DFT results

When In7Cu5Mg (Imm2, No. 44) is calculated with r²SCAN, the colour CIELAB (L*) is 91, the colour CIELAB (a*) is 0.00, the colour CIELAB (b*) is 1 and the colour CIELAB (C*) is 1.
When Zn4Au3Cu (R-3m, No. 166) is calculated with r²SCAN, the colour CIELAB (L*) is 83, the colour CIELAB (a*) is 7, the colour CIELAB (b*) is 3 and the colour CIELAB (C*) is 8.
When Ga2Pd4YLa (P-6m2, No. 187) is calculated with r²SCAN, the colour CIELAB (L*) is 70, the colour CIELAB (a*) is 19, the colour CIELAB (b*) is 3 and the colour CIELAB (C*) is 19.
When Ni3PdN (Pm-3m) is calculated with r²SCAN, the colour CIELAB (L*) is 74, the colour CIELAB (a*) is 6, the colour CIELAB (b*) is 9 and the colour CIELAB (C*) is 11.